Computed values

| crystal | space group | system | theory | remark | substitution energy E_sub [eV] |
|---|---|---|---|---|---|
| hexagonal aluminum diboride | P6/mmm, No. 191 | Co_Al, 1 in 18 | HSE06 | doubtful: it includes the strain energy of another functional's geometry | -0.43 |
| monoclinic ordered Sn0.4Ge0.6S0.4Se0.6 | Cm, No. 8 | Ga_Ge (site 1 of 3), 1 in 9 | PET-MAD-S 1.6 (machine-learned potential) | - | -0.61 |
| tetragonal Ba2Nb5O9 | P4/mmm, No. 123 | Na_Nb (5-fold site), 1 in 10 | GGA-PBEsol | - | 1.34 |
| rhombohedral Ba2AgO6I | R-3, No. 148 | Br_I, 1 in 4 | r2SCAN+D3(BJ) | - | 4.21 |
| rhombohedral ordered Si0.5Ge0.5 | R3, No. 146 | As_Ge (next to 2 Ge and 2 Si), 1 in 16 | MACE-MPA-0 (machine-learned potential) | - | -0.27 |
| InAlBP3 | P3m1 | S substituting for P (next to 1 B), 1 in 27 | HSE06 | doubtful: it includes the strain energy of another functional's geometry | 0.39 |
| monoclinic Co2Pt5Ni5 | C2/m, No. 12 | Ag_Pt (next to 8 Ni and 4 Pt), 1 in 15 | PET-OMat-S (machine-learned potential) | - | 0.70 |
| hexagonal Nb4WC2N3 | P-6m2, No. 187 | Bi_W, 1 in 4 | r2SCAN+SOC | - | 6.84 |
| rhombohedral Sc3Rh4Ga | R-3m, No. 166 | Cd_Ga, 1 in 4 | LDA | doubtful: it includes the strain energy of another functional's geometry | 0.96 |
| rhombohedral MoAl5 | R-3c, No. 167 | As_Al (next to 9 Al and 3 Mo), 1 in 40 | HSE06 | - | 1.15 |
| tetragonal Ba2ZrRuO6 | I4/mmm, No. 139 | H_O, 1 in 18 | r²SCAN | - | 3.32 |
| YRuCo2Ga4 | R-3m | Sn substituting for Ga (13-fold site), 1 in 16 | HSE06 | - | 0.75 |
| rhombohedral Pt3Se4 | R-3m, No. 166 | Cl_Se (site 2 of 2), 1 in 16 | r2SCAN+rVV10 | - | 0.01 |
| monoclinic ordered ZnSiAs1.5Sb0.5 | C2, No. 5 | Sn_Sb, 1 in 4 | r²SCAN | - | 1.01 |
| cubic Cu7In | Fm-3m, No. 225 | Mn_Cu (next to 10 Cu and 2 In), 1 in 28 | r²SCAN | - | 0.04 |
| cubic TiPtCu4 | F-43m, No. 216 | Sc_Ti, 1 in 4 | LDA | doubtful: it includes the strain energy of another functional's geometry | -0.70 |
| tetragonal Sr5O4 | I4/m, No. 87 | W_Sr (5-fold site), 1 in 20 | r²SCAN | - | 5.85 |
| rhombohedral Sr3CaIrO6 | R-3c, No. 167 | N_O, 1 in 24 | GGA-PBEsol | doubtful | 3.66 |
| monoclinic ordered In0.4Ga0.4Al0.2N | Cm, No. 8 | C_N (next to 2 Ga and 2 In), 1 in 25 | PET-OMat-S (machine-learned potential) | - | 2.88 |
| LaCoAl6 | P4/mmm | Zn substituting for Al (5-fold site), 1 in 24 | r2SCAN+SOC | - | -0.21 |
| A15 Nb3In | - | Ni_In, 1 in 8 | r²SCAN | - | 0.28 |
| orthorhombic CdZn2S3 | Imm2, No. 44 | In_Cd, 1 in 5 | r²SCAN | - | 1.41 |
| 2H-barium nickelate | P63/mmc, No. 194 | Fe_Ni, 1 in 6 | OFR2 | doubtful: it includes the strain energy of another functional's geometry | -1.20 |
| CaBiO2I | I4mm | Y substituting for Ca, 1 in 5 | PET-OMat-S (machine-learned potential) | - | -0.86 |